Computed values

At the r²SCAN level, SrCaCu4 in Immm shows a Vzz at the Sr nucleus of -3.19 ×10²¹ V/m², a Sr-site field-gradient asymmetry parameter of 0.16, a Sr quadrupolar coupling magnitude of 23.6 MHz, a highest-frequency Sr NQR line of 3.92 MHz, a Vzz at the Ca nucleus of -1.22 ×10²¹ V/m² and a Ca-site field-gradient asymmetry parameter of 0.24. According to r²SCAN, the Ru-Ga-Al compound Ru3Ga2Al in Cmmm has a volume-normalized absorption cross section of a small nanosphere in water (400–700 nm) of 23 μm²/μm³ and a volume-normalized absorption cross section of a small nanosphere in water (700–1350 nm) of 4.7 μm²/μm³.